crystal & space group & functional & remark & result \\
\hline
IrPd2 & I4/mmm, #139 & PBEsol+DMFT & - & electronic specific heat coefficient 11.238 mJ/(mol K²) \\
ZrNi2Al5 & I4/mmm & r2SCAN+DMFT at 600 K with a fixed double counting & - & relative DMFT spectral weight of the magnetic ions at the poorer gap edge (taken as 0 for no gap or a gap set by a wide band) 0.00 %; electronic heat capacity coefficient by DMFT 5.44 mJ/(mol K²) \\
La2FeIn8 & P4/mmm, #123 & r²SCAN & - & distance to the convex hull 30 meV/atom; cohesive energy 3.29 eV per atom; N(E_F) 0.34 per eV per atom; bare linear specific-heat coefficient γ_b 8.8 mJ/(mol K²); density 7.45 g cm⁻³ \\
La3Cu2Ag & P4/mmm, #123 & r²SCAN & - & distance to the convex hull 39 meV/atom; cohesive energy 3.90 eV per atom; N(E_F) 0.74 per eV per atom; bare linear specific-heat coefficient γ_b 10.44 mJ/(mol K²); density 7.10 g cm⁻³ \\
YScSbTe & R3m, #160 & r2SCAN+rVV10 & - & distance to the convex hull 69 meV/atom; cohesive energy 4.80 eV per atom; N(E_F) 0.50 per eV per atom; bare linear specific-heat coefficient γ_b 4.72 mJ/(mol K²); density 5.80 g cm⁻³; energy of formation including the spin-orbit interaction -1.336 eV per atom \\
Ca2BiF & P2_1/c, #14 & r2SCAN+rVV10 & - & S_vib at 50 K 20.8 J/(mol K); S_vib at 100 K 54.4 J/(mol K); S_vib at 200 K 106.4 J/(mol K); S_vib at 298 K 142.0 J/(mol K); S_vib at 600 K 209.2 J/(mol K); S_vib at 1000 K 259.6 J/(mol K) \\
CaSc5Ga6 & C2/m & r²SCAN & - & distance to the convex hull 69 meV/atom; cohesive energy 3.86 eV per atom; N(E_F) 0.49 per eV per atom; bare linear specific-heat coefficient γ_b 14.0 mJ/(mol K²); density 4.88 g cm⁻³ \\
Zr2Pd4ZnAl & P-3m1 & PBEsol+DMFT & - & electronic specific heat coefficient 11.504 mJ/(mol K²) \\
Lu4Zn5Ge6 & Cmc2_1, #36 & r²SCAN & - & distance to the convex hull 0.0 meV/atom; cohesive energy 3.75 eV per atom; N(E_F) 0.07 per eV per atom; bare linear specific-heat coefficient γ_b 2.6 mJ/(mol K²); density 8.54 g cm⁻³ \\
Ag3CrO4F & P-43m, #215 & r²SCAN & - & S_vib at 50 K 63.0 J/(mol K); S_vib at 100 K 134.1 J/(mol K); S_vib at 200 K 235.8 J/(mol K); S_vib at 298 K 306.0 J/(mol K); S_vib at 600 K 445.5 J/(mol K); S_vib at 1000 K 556.2 J/(mol K) \\
Y3CuTe2 & C2/m & r2SCAN+rVV10 & - & distance to the convex hull 71 meV/atom; cohesive energy 4.78 eV per atom; N(E_F) 0.78 per eV per atom; bare linear specific-heat coefficient γ_b 11.10 mJ/(mol K²); density 5.95 g cm⁻³; energy of formation including the spin-orbit interaction -1.077 eV per atom \\
Ru2Te3 & R-3 & PBEsol+DMFT & - & electronic specific heat coefficient 9.350 mJ/(mol K²) \\
NbV2Ga4 & I4/mmm, #139 & r²SCAN & - & distance to the convex hull 0.0 meV/atom; cohesive energy 4.22 eV per atom; N(E_F) 0.43 per eV per atom; bare linear specific-heat coefficient γ_b 7.07 mJ/(mol K²); density 7.50 g cm⁻³ \\
LaBiO4 & P2_1/c, #14 & r²SCAN & - & constant-volume heat capacity at 50 K 25.2 J/(mol K); constant-volume heat capacity at 100 K 59.4 J/(mol K); constant-volume heat capacity at 200 K 102.0 J/(mol K); constant-volume heat capacity at 298 K 122.4 J/(mol K); constant-volume heat capacity at 600 K 141.6 J/(mol K); constant-volume heat capacity at 1000 K 146.4 J/(mol K) \\
amorphous In14.6Hf9.9Ga7.9Zn7.1O60.6 & - & r2SCAN+rVV10 & a learned potential made the glass & vibrational entropy at room temperature 2.61 k_B per atom; zero-point energy per atom 63.5 meV/atom \\
LaMg2Pt4Al & R-3m, #166 & r²SCAN & - & distance to the convex hull 68 meV/atom; cohesive energy 5.21 eV per atom; N(E_F) 0.40 per eV per atom; bare linear specific-heat coefficient γ_b 7.60 mJ/(mol K²); density 11.28 g cm⁻³; energy of formation including the spin-orbit interaction -0.964 eV per atom \\